crystal  symmetry  system  theory  remark  result  experimental value
MnSbO4  I4_1md  121Sb Mössbauer spectrum  r2SCAN meta-GGA  -  Sb Mössbauer shift δ (w.r.t. InSb) 8.19 mm/s  -
TaCr2  P63/mmc  -  r2SCAN meta-GGA  -  average Bader volume of Ta 15.3 Å^3; average Bader volume of Cr 12.9 Å^3  -
CdZnSe2  Cm  -  r2SCAN + SOC  -  thermoelectric power of the undoped crystal at 900 K with density-of-states scattering -701 μV/K  -
AgCuS (copper silver sulfide)  Pnma  (110) surface plane, Ag termination above Cu2S2, from the bulk band edges  HSE06 hybrid DFT  -  surface electron affinity (EA) 4.4 eV  -
kesterite-type CZGeSe  -  -  r2SCAN meta-GGA  -  number of electrons in occupied 4p states per Ge atom 2.2; number of electrons in occupied 4p states per Se atom 4.7; occupied Se 4p band center relative to the valence band maximum -3.83 eV  -
Na2O2  P-62m  -  r2SCAN+D4  -  E_f -1.2 eV atom⁻¹  formation enthalpy = -510.9 kJ/mol, or -1.324 eV/atom (298 K)
Zn9Pd2Ca3  Immm  -  r2SCAN meta-GGA  -  ε2 at 0.5 eV excluding the intraband (Drude) term 109; ε2 at 0.75 eV excluding the intraband (Drude) term 64; ε2 at 1 eV excluding the intraband (Drude) term 43; ε2 at 1.25 eV excluding the intraband (Drude) term 30; ε2 at 1.5 eV excluding the intraband (Drude) term 22; ε2 at 2 eV excluding the intraband (Drude) term 13  -
ZnCoSr2O2Se2  P3m1  -1.5% uniaxial strain along [11-20], other dimensions held  CHGNet 0.3.0+D3(BJ) (machine-learned potential)  not the ground state  lowest zone-centre optic mode frequency (negative when imaginary) 52.58 cm^-1  -
NbSeTe  -  sheet, two layers, parallel, Se over a hollow  rev-vdW-DF2  doubtful  work function φ 5.3 eV  -
HMnOBr  Pmc21  on the lattice of HMnOCl  GW (G0W0 from r2SCAN)  -  computed band gap Eg 4.3 eV  -
NbSe5  Cmcm  -  r2SCAN+rVV10  -  exfoliation energy 17.3 meV/Å^2; energy per atom required to isolate a layer from the bulk 63 meV per atom; monolayer density of states at the Fermi level 0.24 per eV per atom; monolayer work function 4.45 eV; monolayer thickness t (top to bottom atomic plane) 4.77 angstrom  -
TeS2O8  C2/m  electrons  r2SCAN + SOC  -  thermoelectric power (TEP) at 600 K with doping of 1e+18 per cubic centimetre -608 μV/K; thermoelectric power (TEP) at 600 K with doping of 1e+19 per cubic centimetre -410 μV/K; thermoelectric power (TEP) at 600 K with doping of 1e+20 per cubic centimetre -220 μV/K; thermoelectric power (TEP) at 600 K with doping of 1e+21 per cubic centimetre -78 μV/K  -